crystal	symmetry	method	result
Cs2La2Ti3O10	Fmm2	DFT (r2SCAN)	cell volume V 992.8 Å³; number of atoms in the cell 68
Sn2Ge2SeS2Te	Pm	rev-vdW-DF2	cell volume V 207.1 Å³; number of formula units Z 1
Ho3BiS6	Ia-3	DFT (r2SCAN)	cell volume V (80 atoms) 2062 Å³
In2Ga4Te5Se	Cm	HSE06+D3	cell volume V 759.2 Å³; number of atoms in the cell 24; volume per atom 31.63 Å³
CuPt-ordered In0.5Ga0.5P	-	revPBE+D3(BJ)	cell volume V (hexagonal axes, 12 atoms) 274.6 Å³
IrV3O6	R3m	PET-OMAD-S (machine-learned potential)	cell volume V (hexagonal axes) 593.6 Å³; number of atoms in the cell 30
Ba2Pd2Ag	C2/m	DFT-PBEsol	cell volume V (Z = 2) 255.6 Å³; volume per atom 25.56 Å³
MgHfZr3N5	Cm	DFT-PBEsol	cell volume V 228.7 Å³; number of formula units Z 2; volume per atom 11.44 Å³
Cu2SO	Fmmm	MS1	cell volume V (32 atoms) 461.4 Å³
NiSc	Pm-3m	DFT (LDA)	cell volume V (2 atoms) 29.25 Å³; volume per atom 14.63 Å³
(NH4)2Cu(PO3F)2·2H2O	C2/m	r2SCAN+rVV10	cell volume V 460.6 Å³; number of atoms in the cell 54
SrPt2BiP	I4mm	PET-OMat-S (machine-learned potential)	cell volume V (Z = 2) 227.1 Å³
Ta4NbP5	P-6m2	PET-MAD-S 1.6 (machine-learned potential)	cell volume V 157.6 Å³; number of formula units Z 1
Nb2PdS6	C2/m	rVV10	cell volume V 359.3 Å³; number of atoms in the cell 18
CsBeCl3	Cmc21	DFT-PBEsol	cell volume V (Z = 4) 579.9 Å³
Mn2InWO6	P1	r2SCAN+U	cell volume V (10 atoms) 118.4 Å³